DFT results

1. tetragonal Na₂CaGdF₈ (I-4m2): r²SCAN formation energy -3.5 eV per atom
2. tetragonal LaNiAgSn₂ (P4/nmm): r²SCAN plasma frequency 4.39 eV, rms Fermi velocity 6.39 ×10⁵ m/s, resistivity times mean free path 17.3 ×10⁻¹⁶ Ω m², lowest plasma frequency 3.43 eV, highest plasma frequency 4.80 eV, resistivity times mean free path along best axis 14.5 ×10⁻¹⁶ Ω m²
3. orthorhombic TiV₅ (Cmmm): r²SCAN largest spin moment within a sphere 1.59 μB
4. tetragonal Ta₂OsB₂ (P4/mnc): r²SCAN reflectance (450 nm) 47 %, reflectance (550 nm) 51 %, reflectance (633 nm) 50 %, reflectance (650 nm) 51 %
5. Zr2Ru3Bi2 (R3m): r2SCAN shifted to the HSE06 gap computed onset above band gap 0.10 eV, onset of direct absorption at 10 per μm 1.37 eV, direct absorption at 589 nm 45 per μm, efficiency of an ideal solar cell 0.5 μm thick by direct absorption 19.1 %
6. tetragonal MgCdTe₂ (I-42d), lithium atom occupying a cadmium lattice site: r2SCAN+rVV10 with HSE06 band edges (remark: further charges may be stable) transition level above valence band (0/-1) 0.37 eV, transition level below conduction band (0/-1) 2.08 eV
7. orthorhombic Nb₂Co₃Al (Cmmm): SOGGA computed band gap 0.0 eV
8. orthorhombic BiSb₃ (Pmm2): r2SCAN+rVV10 reflectance (450 nm) 80 %, reflectance (550 nm) 79 %, reflectance (633 nm) 76 %, reflectance (650 nm) 75 %
9. Lu2MoO6 (I-42m): r²SCAN bulk modulus 144 GPa
10. La2InO2 (I4/mmm), (001) surface: r²SCAN surface energy 0.8 J/m²
11. monoclinic MgPd₅ (C2/m): r²SCAN formation energy -0.3 eV per atom
12. tetragonal HgS (P4₂/mnm), neutral mercury vacancy, supercell of 32 atoms, under mercury-rich conditions: LDA (remark: doubtful: it includes the strain energy of another functional's geometry) formation energy 2.8 eV
13. rhombohedral Li₂TaNbO₆ (R3), hydrogen interstitial: r2SCAN with HSE06 band edges zero phonon line (hole capture at charge 0) 4.20 eV, relaxation energy (hole capture at charge 0) 0.89 eV, mean phonon energy (hole capture at charge 0) 88 meV, lower bound on the Huang Rhys factor (hole capture at charge 0) 10.0, classical barrier to nonradiative capture (hole capture at charge 0) 3.11 eV, emission peak if radiative (hole capture at charge 0) 3.32 eV
14. Ba5(AsO4)2(SO4)S (Pm): HSE06 computed least direct gap 3.84 eV, computed band gap with spin-orbit coupling 3.84 eV
15. tetragonal VCrAl (I4mm): r²SCAN net magnetic moment 0.0 μB per atom
16. monoclinic BaAt₂O₇H₂ (C2/c): r²SCAN volume 15 Å³ per atom
17. SiO₂ (101) (I-42d) covered by Zn₂SiO₄ (21-31) (R-3): r2SCAN+rVV10 work of separation 1.23 J/m², shortest distance across 1.61 Å, interface dipole -0.341 eV
18. CoMn2Br6 (Pnnm): r2SCAN+rVV10 volume 25 Å³ per atom
19. orthorhombic V₃Co₂Rh₃ (Immm): r²SCAN net magnetic moment 0.1 μB per atom
20. monoclinic Sc₃Cu₂Zn₄ (C2/m): r²SCAN shear modulus 48.5 GPa, Young's modulus 124 GPa, Poisson ratio 0.28, density 5.87 g/cm³, hydrostatic bulk modulus 89.4 GPa, universal anisotropy index 0.42
21. tetragonal YScV₂O₈ (I-4m2): r²SCAN electron Frohlich coupling 2.70, electron polaron binding 186 meV, electron polaron mass 2.0 m_e, hole Frohlich coupling 5.42, hole polaron binding 389 meV, mean longitudinal polar phonon 66 meV
22. NaBiPd2F8 (I422): r²SCAN computed least direct gap 1.40 eV, computed band gap with spin-orbit coupling 1.14 eV
23. orthorhombic Sr₄Pd₅P₅(152) surface (Cmcm), terminated by 2 P, with 2 P and PdP beneath: r²SCAN tensile surface stress averaged over directions 0.5 N/m
24. rhombohedral Cs₃AlF₆ (R-3): r2SCAN + spin-orbit coupling valence spin splitting 0.00 meV, valence spin splitting coefficient α 0.00 eV Å, conduction spin splitting 0.00 meV, conduction spin splitting coefficient α 0.00 eV Å
25. monoclinic Cs₃RbCu₂As₂ (Pm): r2SCAN+rVV10 shifted to the HSE06 gap refractive index at long wavelengths 2.52, electronic permittivity 6.37, refractive index at 589 nm 3.05, birefringence at long wavelengths 0.273, birefringence at 589 nm 0.794, onset of direct absorption at 1 per μm 1.75 eV
26. hexagonal Mg₅Pt (P-62m): r²SCAN interband ε2 (3 eV) 8.2, interband ε2 (5 eV) 3.0
27. Ni6PdCu5 (Immm): r²SCAN states at the Fermi level 0.98 per eV per atom
28. trigonal Al₃As₂Sb (P3m1), at 1 gigapascals: B3LYP computed smallest direct gap 1.691 eV
29. GdCuMnGe2 (I-4m2), -3.6% biaxial strain in the (100) plane: HISS volume 17 Å³ per atom
30. Ta6Cr5Al (Immm): r²SCAN plasma frequency 3.49 eV, rms Fermi velocity 2.99 ×10⁵ m/s, resistivity times mean free path 12.9 ×10⁻¹⁶ Ω m², lowest plasma frequency 2.60 eV, highest plasma frequency 4.04 eV, resistivity times mean free path along best axis 9.96 ×10⁻¹⁶ Ω m²
31. hexagonal LaPdSb (P6₃/mmc), CB electrons: r2SCAN + spin-orbit coupling (remark: The undoped crystal's own electrons and holes change the coefficient by 10 μV/K or more up to 10²¹ per cm³ at 300 K, up to 10²¹ at 600 K and up to 10²¹ at 900 K, and the second set's often at heavier doping and lower temperature too. Those values, of which some even have their sign reversed, hang on the overlap, and on giving electrons and holes the same relaxation time) Seebeck coefficient at 600 K (doping 1e+18 per cm³) -6 μV/K, Seebeck coefficient at 600 K (doping 1e+20 per cm³) -19 μV/K, Seebeck coefficient at 600 K (doping 1e+21 per cm³) -90 μV/K
32. cubic Ho₄IrIn (F-43m): r²SCAN field gradient Vzz (In) 11.5 ×10²¹ V/m², field gradient's asymmetry (In) 0.00, quadrupole coupling size (In) 214 MHz, highest NQR line (In) 35.7 MHz